Within r²SCAN, La₅Au₂In in I4/mcm, No. 140 is found to have a net spin moment of 0.1 μB/atom.

Within r²SCAN, Li4Sn2H in Cmmm is found to have a net spin moment of 0.0 μB/atom.

Within r²SCAN, Ca₃GaN₃ in P2₁/c, No. 14 is found to have a net spin moment of 0.0 μB/atom.

CaCd₃O₄ in Cmmm, No. 65 was studied in HSE, where its net spin moment equals 0.0 μB/atom.

Ca₆Si₆O₁₇(OH)₂ xonotlite in P1̄, No. 2 was studied in r²SCAN, where its net spin moment equals 0.0 μB/atom.

Within r²SCAN+U, BaCoTaO₅ in C2/c, No. 15 is found to have a net spin moment of 0.0 μB/atom.

Within r²SCAN, Sc₂Pd₅Al in Pbam, No. 55 is found to have a net spin moment of 0.0 μB/atom.

Within r²SCAN+rVV10, BaGe₂PN₅ in Pna2₁, No. 33 is found to have a net spin moment of 0.0 μB/atom.

TbFe₆Ga₆ in Immm, No. 71 was studied in r²SCAN (remark: 4f moments left out), where its net spin moment equals 1.0 μB/atom.

Within r²SCAN, NbO(AsO4) in P212121 is found to have a net spin moment of 0.0 μB/atom.

TaNb₆Co₆ in R3̄m, No. 166 was studied in r²SCAN, where its net spin moment equals 0.0 μB/atom.

Within rev-vdW-DF2, Bi₂O₂(C₂O₄) in I4̄2m, No. 121 is found to have a net spin moment of 0.0 μB/atom.

V₃Mn₄Co in Im3̄m, No. 229 was studied in r²SCAN, where its net spin moment equals 0.6 μB/atom.

Within r²SCAN, CoBe2B in Pnma is found to have a net spin moment of 0.0 μB/atom.

RhPd12Ag3 in P4/mmm was studied in r²SCAN, where its net spin moment equals 0.3 μB/atom.

CoMoN₂ in P6₃/mmc, No. 194 (lattice fixed to that of CdMoN₂) was studied in GGA-PBEsol, where its net spin moment equals 0.7 μB/atom.

C₂H₅CuO₄P in P2₁/c, No. 14 was studied in r²SCAN+rVV10, where its net spin moment equals 0.0 μB/atom.

Within r²SCAN+U, FeWO₄ in Pbcn, No. 60 is found to have a net spin moment of 0.0 μB/atom.

Within r²SCAN, B2 ScAg in Pm3̄m, No. 221 is found to have a net spin moment of 0.0 μB/atom.

Within r²SCAN, CaV₇O₁₂ in Im3̄, No. 204 is found to have a net spin moment of 0.7 μB/atom.

La₂Cu₂O₅ in C2/m, No. 12 was studied in r²SCAN, where its net spin moment equals 0.0 μB/atom.

Within r²SCAN, Mg₂Ni₃Si in R3̄m, No. 166 is found to have a net spin moment of 0.0 μB/atom.

InSn in I4₁md, No. 109 was studied in GGA-PBEsol, where its net spin moment equals 0.0 μB/atom.

Within r²SCANh, KCu₂NbSe₄ in Ama2, No. 40 is found to have a net spin moment of 0.0 μB/atom.

ScFe4Ga in F-43m was studied in r²SCAN, where its net spin moment equals 1.5 μB/atom.

EuIn₁₆Ga₁₈GeAs₃₆ in Pm, No. 6 was studied in r²SCAN+rVV10 (remark: the magnetic order is undecided), where its net spin moment equals 0.1 μB/atom.

MnSc₂TiO₆ in R3, No. 146 was studied in r²SCAN+U, where its net spin moment equals 0.0 μB/atom.

Within r²SCAN, MnFe₁₄Si in Cmmm, No. 65 is found to have a net spin moment of 2.4 μB/atom.

Zn₂MnPN₄ in Amm2, No. 38 was studied in GGA-PBEsol, where its net spin moment equals 0.0 μB/atom.

Within r²SCAN+U, Ba₂MnUO₆ in Fm3̄m, No. 225 is found to have a net spin moment of 0.5 μB/atom.

Co₃Te₄ in Fd3̄m, No. 227 was studied in r²SCAN, where its net spin moment equals 0.0 μB/atom.

Within r²SCAN+rVV10, Pb₂Bi₂S₅ in Pnma, No. 62 is found to have a net spin moment of 0.0 μB/atom.